{"compound": "Mg5Bi2Sb8", "space_group": "I4122", "method": "DFT-HSE06", "calculated smallest direct gap [eV]": 1.17}
{"compound": "Ta3W2Mo3", "space_group": "Pmmm", "system": "+2% biaxial strain in the (001) plane", "method": "revTPSS", "remark": "doubtful", "real part of the complex refractive index at 589 nm": 3.497, "optical extinction coefficient at a wavelength of 589 nm": 3.300}
{"compound": "Pt(001) on SrO-ended SrTiO3(001) (cubic perovskite structure)", "method": "r²SCAN+rVV10 with HSE06 band edges", "electron barrier height [eV]": 1.33}
{"compound": "LaHfRh2", "space_group": "P4/mmm", "method": "PET-OMat-S (machine-learned potential)", "lowest zone-centre optic mode frequency (negative when imaginary) [cm^-1]": 55.48}
{"compound": "(110)-oriented Ti2Sn3O10 surface", "space_group": "Cmm2", "method": "r²SCAN+rVV10", "specific surface energy [J m-2]": 1.5}
{"compound": "K2CuTaSe4", "space_group": "Fddd", "method": "r²SCAN+rVV10", "√⟨u²⟩ per Cartesian component for K at 298 K [Å]": 0.173, "√⟨u²⟩ per Cartesian component for Cu at 298 K [Å]": 0.150, "√⟨u²⟩ per Cartesian component for Ta at 298 K [Å]": 0.112, "√⟨u²⟩ per Cartesian component for Se at 298 K [Å]": 0.147}
{"compound": "Ti3ZnN", "space_group": "Cmcm", "method": "DFT-r2SCAN", "√⟨u²⟩ per Cartesian component for Ti at 0 K [Å]": 0.040, "√⟨u²⟩ per Cartesian component for Zn at 0 K [Å]": 0.042, "√⟨u²⟩ per Cartesian component for N at 0 K [Å]": 0.050}
{"compound": "Sc3IrO7", "space_group": "C2221", "method": "DFT-r2SCAN", "remark": "elastically unstable", "11 component of the elastic stiffness tensor in Voigt notation [GPa]": 232, "12 component of the elastic stiffness tensor in Voigt notation [GPa]": 81.3, "13 component of the elastic stiffness tensor in Voigt notation [GPa]": 137, "22 component of the elastic stiffness tensor in Voigt notation [GPa]": 342, "23 component of the elastic stiffness tensor in Voigt notation [GPa]": 117, "33 component of the elastic stiffness tensor in Voigt notation [GPa]": 340}